Calculated properties

When La2TiAu3Ge4 (space group P-4m2) is calculated with r²SCAN, the calculated VBM–CBM gap is 0.00 eV.

We ran r²SCAN on Ca3Pd2In3 (space group P-62m) and found that its plasma frequency ωp is 4.40 eV, its r.m.s. Fermi speed is 6.17 ×10⁵ m/s, its bulk resistivity × electron mean free path is 19.2 ×10⁻¹⁶ Ω m², its ωp,min is 3.58 eV, its maximum plasma frequency is 5.70 eV and its product of resistivity and electron mean free path along the most favourable axis is 11.4 ×10⁻¹⁶ Ω m².

When Te on the Br site in Nb3SBr7 (space group P3m1) (Wyckoff 3d, x = 0.83, y = 0.17, z = 0.73) is calculated with r2SCAN+rVV10 with HSE06 band edges, the 0–0 transition energy for hole capture starting from charge state -1 is 1.00 eV, the Franck-Condon shift dFC for capture of a hole by a center of charge -1 is 0.19 eV, the average phonon energy ⟨ħω⟩ for hole trapping at a defect of charge -1 is 32 meV, the Huang–Rhys factor (lower bound) for hole capture in the -1 charge state is 5.9, the classical energy barrier for hole capture by multiphonon emission at charge -1 is 0.87 eV and the free-to-bound emission peak (radiative hole capture, initial q = -1) is 0.81 eV.

When C8H16Ba2O14 (space group P-1) is calculated with r2SCAN+rVV10, the modulus of elasticity in shear is 13.2 GPa, the modulus of elasticity in tension is 35.1 GPa, the Poisson's ratio ν is 0.33, the mass per unit volume is 2.63 g/cm³, the bulk modulus is 29.8 GPa and the A^U is 2.6.

We ran r2SCAN+rVV10 on SrGe2P2 (space group R-3m) (+1.5% axial strain in the [0001] direction) and found that its calculated VBM–CBM gap is 0.00 eV.

We ran r2SCAN+D3(BJ) on Cs2TeO4 (space group I4/mmm) (in the unit cell of Rb2TeO4) and found that its lowest q = 0 optical phonon frequency ν_opt (minus sign if imaginary) is 101.5 cm-1, its average high-frequency dielectric constant is 3.961, its mean long-wavelength refractive index is 1.990 and its ne − no is -0.063.

We ran r²SCAN on RbAs2F7 (space group P1) and found that its E_above_hull is 20 meV atom⁻¹, its cohesive energy Ec is 3.71 eV per atom and its mass per unit volume is 3.37 g/cm³.

When CUBICON-type Na3VP3O9N is calculated with r2SCAN+U, the formation energy is -2.38 eV per atom.

When Ca2HfZrN4 (space group P2/m) is calculated with HSE06 with spin–orbit coupling, the intrinsic conductivity normalised by the scattering time τ along the axis of highest σ at 900 K is 0.0017 ×10¹⁸ per Ω m s, the undoped electrical conductivity over relaxation time along the second principal axis at 900 K is 0.0017 ×10¹⁸ per Ω m s and the undoped electrical conductivity normalised by relaxation time τ (third principal axis, 900 K) is 0.0013 ×10¹⁸ per Ω m s.

When BiNbO4 (space group P2/c) (in the unit cell of InNbO4) is calculated with TASK, the calculated VBM–CBM gap is 2.72 eV. In the lab, unstrained BiNbO4 (phase not stated) shows a band gap of 2.6 eV.

When amorphous Ti57La31Al12 oxide is calculated with r2SCAN+rVV10 (remark: a learned potential made the glass; this method failed its lab check; its conductivities tend to be low), the harmonic Allen-Feldman heat conductivity at room temperature is 0.912 W m-1 K-1 and the coefficient of thermal diffusivity at room temperature is 0.378 mm²/s.

We ran r2SCAN+D3(BJ) on ZrTiSnS6 (space group P3m1) (remark: without LO-TO splitting) and found that its highest-frequency Γ mode without LO–TO splitting is 375 cm-1.